DFT results

NaMgGaS3O12 [R3c] by r²SCAN => energy above hull 2 meV/atom, cohesive energy 4.56 eV/atom, density 2.99 g/cm³
C17H16F2O2 [P-1] by r2SCAN+rVV10 => formation energy -0.3 eV/atom
Ag2Ba6As [P21/c] by r²SCAN => energy above hull 71 meV/atom, cohesive energy 2.74 eV/atom, density 4.21 g/cm³
Sn3Rh2Sr2 [C2/m] by r²SCAN => interband ε2 (3 eV) 12, interband ε2 (5 eV) 6.9
CeRhSi2 [Cmcm] by r²SCAN => field gradient Vzz (Rh) -1.98 ×10²¹ V/m², field gradient's asymmetry (Rh) 0.68
GaRhZr [P-62m] by r²SCAN => volume 17 Å³/atom
Al3Cu4(710) [Cmcm] by r²SCAN => work function 4.4 eV
1T-TiTe2 [P-3m1], +4.5% shear strain between [1-100] and [11-20] by r2SCAN+D3(BJ)-ATM => density of states within about 0.2 eV of the Fermi level 0.427 states/eV per atom, mean Fermi velocity 3.937 10⁵ m/s, energy relative to the unstrained cell 5.211 meV/atom, shear stress 1.405 GPa
MnCd2SrF8 [I-4] by r2SCAN+U => effective density of valence states at 300 K 9.8e+20 per cm³, distance to the next valence band of its spin 0.01 eV, distance to the valence top of the other spin 1.69 eV
CuSrAs2 [Cmcm] by r²SCAN => wavelength (dip in reflectance) 420 nm, reflectance (dip in reflectance) 32 %
Ni3CrTe4 [P-43m] by r²SCAN => nearest neighbours (Ni–Te) 2.50 Å, nearest neighbours (Cr–Te) 2.58 Å
KF3 [R-3m] by GGA-PBEsol (remark: without LO-TO splitting) => highest zone-center phonon 470 cm-1